DFT (r2SCAN) run on MgZn2Ga2 [No. 139] finished: interband ε2 at 0.5 eV = 16, interband ε2 at 0.75 eV = 22, interband ε2 at 1 eV = 14, interband ε2 at 1.25 eV = 17, interband ε2 at 1.5 eV = 50, interband ε2 at 2 eV = 45
DFT (r2SCAN) run on Ba2AgGa4Si3 [No. 115] finished: interband ε2 at 0.5 eV = 70, interband ε2 at 0.75 eV = 39, interband ε2 at 1 eV = 25, interband ε2 at 1.25 eV = 23, interband ε2 at 1.5 eV = 27, interband ε2 at 2 eV = 22
DFT (r2SCAN) run on La3PtCu2In3 [No. 189] finished: interband ε2 at 3 eV = 11, interband ε2 at 5 eV = 7.6
r²SCAN+rVV10 run on KHf2Te4 [C2/m] finished: interband ε2 at 3 eV = 2.8, interband ε2 at 5 eV = 9.0